Simulation summary

compound & symmetry & functional & optical dielectric constant (real part, 633 nm) & ε″(633 nm) \\
\hline
ScMg2Ga3 & P4/mmm & r²SCAN & -12 & 25 \\
FeIr4Al5 & P4/mmm & r²SCAN & 2.8 & 15 \\
Sn4PdNi2 & No. 166 & r²SCAN & 1.4 & 21 \\
Pt2HfMg & No. 225 & r²SCAN & -8.0 & 4.2 \\
Ga3Zn3Zr2 & No. 47 & r²SCAN & 14 & 19 \\
Ti4PdAg & P4/mmm & r²SCAN & -0.83 & 31 \\
PtFe2Ti & No. 123 & r²SCAN & 6.1 & 39 \\
ZnV & No. 123 & r²SCAN & 20 & 18 \\
Be3Os2Fe & No. 194 & r²SCAN & -8.9 & 25 \\
ordered Hf0.2Zr0.8 & No. 74 & r²SCAN & -2.1 & 24 \\
SnAu2Te3 & No. 44 & r2SCAN+rVV10 & 7.4 & 8.2 \\
La2Sc2Ga2O & I4/mmm & r²SCAN & 2.0 & 15 \\
ZnPd2 & No. 62 & r²SCAN & -9.8 & 21 \\
Rh3Al4 & R-3m & r²SCAN & -4.0 & 18 \\
Sr2PdBi2 & C2/m & r2SCAN+rVV10 & 5.9 & 9.5 \\
InCuDy & No. 189 & r²SCAN & 0.24 & 16 \\
NiHfP & No. 187 & r²SCAN & 2.9 & 13 \\
IrCo5 & No. 65 & r²SCAN & -8.1 & 26 \\
CoFeHfSc & No. 216 & r²SCAN & 1.5 & 20 \\
ScRhCuGa & F-43m & r²SCAN & -2.5 & 12 \\
MoPt9Cu2 & P4/mmm & r²SCAN & -19 & 32 \\
InCd2Ba6 & No. 69 & r²SCAN & -6.6 & 9.2 \\
SrAuAl2 & Cmcm & r²SCAN & -5.9 & 14 \\
AgZnGa2 & C2/c & r²SCAN & -28 & 32 \\
Cu2YCaSi2 & No. 164 & r²SCAN & -9.2 & 13 \\
Mg2InBi & P21/m & r2SCAN+rVV10 & 0.25 & 36 \\
ZnAuNb3 & No. 198 & r²SCAN & -5.0 & 29 \\
Sc3Ru2Ge3 & Cmcm & r²SCAN & 5.2 & 14 \\
TaPtAl & I4mm & r²SCAN & 1.9 & 27 \\
Al2Pt3Sr & No. 191 & r²SCAN & -10 & 11 \\
AlGaAuTi & No. 47 & r²SCAN & 2.3 & 18 \\
CuZnGa3 & C2/m & r²SCAN & -26 & 24 \\